DFT results

When BiAs in R3m is calculated with r2SCAN+rVV10, the bulk over shear modulus is 1.75, the longitudinal sound speed is 3.08 km/s, the transverse sound speed is 1.76 km/s, the mean sound speed is 1.95 km/s, the Debye temperature is 192 K and the minimum lattice thermal conductivity is 0.40 W/(m K).

We ran r2SCAN on BaTi₄O₉ in Pmmn and found that its bulk over shear modulus is 2.58, its longitudinal sound speed is 7.21 km/s, its transverse sound speed is 3.64 km/s, its mean sound speed is 4.08 km/s, its Debye temperature is 525 K and its minimum lattice thermal conductivity is 1.5 W/(m K).

We ran r2SCAN on SrCa₂Ir in Cmcm (remark: metallic, and in good metals electrons carry most of the heat) and found that its bulk over shear modulus is 1.75, its longitudinal sound speed is 3.18 km/s, its transverse sound speed is 1.81 km/s, its mean sound speed is 2.02 km/s, its Debye temperature is 191 K and its minimum lattice thermal conductivity is 0.38 W/(m K).

We ran r2SCAN on MgPt3Ga2 in P6/mmm (remark: metallic, and in good metals electrons carry most of the heat) and found that its bulk over shear modulus is 2.19, its longitudinal sound speed is 4.56 km/s, its transverse sound speed is 2.43 km/s, its mean sound speed is 2.71 km/s, its Debye temperature is 309 K and its minimum lattice thermal conductivity is 0.77 W/(m K).

When Sr₃LaIn₄ in P4/mmm is calculated with r2SCAN (remark: metallic, and in good metals electrons carry most of the heat), the bulk over shear modulus is 1.75, the longitudinal sound speed is 3.34 km/s, the transverse sound speed is 1.90 km/s, the mean sound speed is 2.12 km/s, the Debye temperature is 197 K and the minimum lattice thermal conductivity is 0.39 W/(m K).

We ran r2SCAN+rVV10 on Pr₁₀C₄Br₁₅ in P1̄ (remark: metallic, and in good metals electrons carry most of the heat) and found that its bulk over shear modulus is 1.84, its longitudinal sound speed is 3.11 km/s, its transverse sound speed is 1.75 km/s, its mean sound speed is 1.94 km/s, its Debye temperature is 187 K and its minimum lattice thermal conductivity is 0.38 W/(m K).

When SrTi4O8 in C2/m is calculated with r2SCAN+U, the bulk over shear modulus is 1.67, the longitudinal sound speed is 6.63 km/s, the transverse sound speed is 3.82 km/s, the mean sound speed is 4.24 km/s, the Debye temperature is 520 K and the minimum lattice thermal conductivity is 1.3 W/(m K).

When La₇Mg in Fm3̄m is calculated with r2SCAN (remark: metallic, and in good metals electrons carry most of the heat), the bulk over shear modulus is 1.49, the longitudinal sound speed is 2.89 km/s, the transverse sound speed is 1.72 km/s, the mean sound speed is 1.90 km/s, the Debye temperature is 173 K and the minimum lattice thermal conductivity is 0.33 W/(m K).